An Ag-on-Cu antisite in AgCu<sub>3</sub>O<sub>2</sub> (space group R-3m, #166) (optimal growth conditions for forming the defect) was studied in r²SCAN with HSE06 band edges, where its formation energy with the Fermi level at midgap equals 0.61 eV.

Within DD-RSH-CAM, a Te vacancy defect in CaTiTeO<sub>6</sub> (space group P312, #149) is found to have an ε(+4/+3) − E<sub>v</sub> of 0.68 eV, an E<sub>c</sub> − ε(+4/+3) of 5.33 eV, an ε(-1/-2) − E<sub>v</sub> of 4.14 eV, an E<sub>c</sub> − ε(-1/-2) of 1.87 eV, an ε(-2/-4) − E<sub>v</sub> of 4.90 eV and an E<sub>c</sub> − ε(-2/-4) of 1.10 eV.

Within r2SCAN, Ca<sub>2</sub>BeGe<sub>2</sub>O<sub>7</sub> (space group P-42<sub>1</sub>m, #113) is found to have a per-atom electron population of the occupied Ge(4s) states of 0.6, an occupied Ge 4s band center relative to the valence band maximum of -6.55 eV, a per-atom electron population of the occupied Ge(4p) states of 1.0, an occupied Ge 4p band center relative to the valence band maximum of -3.63 eV, a per-atom electron population of the occupied O(2p) states of 5.1 and an occupied O 2p band center relative to the valence band maximum of -1.96 eV.

Within r2SCAN, Cu3Al (space group P63/mmc) is found to have a TCR at 300 K of 0.37 % per K, an electrical resistivity at 77 K of 0.59 μΩ cm, an electrical resistivity ρ at 300 K of a 8 nm wire oriented along the most favourable of the three axes of 12 μΩ cm, a 300 K current-weighted mean free path of conduction electrons of 20 nm, a τ<sub>Drude</sub> (300 K) of 17 fs and a Wiedemann–Franz electronic thermal conductivity at 300 K of 170 W/m·K.

Within r2SCAN, Sr<sub>4</sub>Mg<sub>3</sub>Ag<sub>2</sub> (space group C2/m, #12) is found to have an interband contribution to ε<sub>2</sub> at 3 eV of 3.7 and an interband contribution to ε<sub>2</sub> at 5 eV of 1.7.

Within r²SCAN+rVV10, BaSrAg2Bi2 (space group P-3m1) is found to have an interband contribution to ε<sub>2</sub> at 0.5 eV of 5.1, an interband contribution to ε<sub>2</sub> at 0.75 eV of 4.9, an interband contribution to ε<sub>2</sub> at 1 eV of 5.7, an interband contribution to ε<sub>2</sub> at 1.25 eV of 7.3, an interband contribution to ε<sub>2</sub> at 1.5 eV of 7.6 and an interband contribution to ε<sub>2</sub> at 2 eV of 23.

TiMoSi<sub>2</sub>C<sub>4</sub> (space group P3m1, #156) was studied in r²SCAN+SOC, where its near-Fermi-level density of states (DOS, window half-width ≈ 0.2 eV) equals 0.226 states/eV per atom.

Within r2SCAN, hexagonal Laves phase FeBe<sub>2</sub> is found to have an electron population outside the atomic regions per formula unit of 1.99.

Within r²SCAN+rVV10, BaTe$_{2}$Y (space group R3m) is found to have a volume-normalized absorption cross section of a small nanosphere in water (400–700 nm) of 6.0 μm²/μm³ and a volume-normalized absorption cross section of a small nanosphere in water (700–1350 nm) of 20 μm²/μm³.

Within r2SCAN, LiGaRh<sub>4</sub>O<sub>8</sub> (space group F-43m, #216) is found to have a mean Li Bader volume of 3.3 Å^3, a mean Ga Bader volume of 9.8 Å^3, a mean Rh Bader volume of 11.5 Å^3 and a mean O Bader volume of 11.6 Å^3.

Cu3V2O8 (space group P21/c) was studied in r2SCAN, where its rms vibrational amplitude of Cu in the a direction at 298 K equals 0.076 Å, its root-mean-square displacement of copper atoms along b at 298 K equals 0.071 Å, its rms displacement of Cu along c at 298 K equals 0.097 Å, its rms vibrational amplitude of V in the a direction at 298 K equals 0.067 Å, its root-mean-square displacement of vanadium atoms along b at 298 K equals 0.065 Å and its rms displacement of V along c at 298 K equals 0.082 Å.

Within r²SCAN+rVV10, I4/m Nb<sub>5</sub>Te<sub>4</sub>(100) grown on Fm-3m ZrO<sub>2</sub>(110) is found to have a minimum atom–atom distance between film and substrate of 2.21 Å and an interfacial dipole shift of 2.07 eV.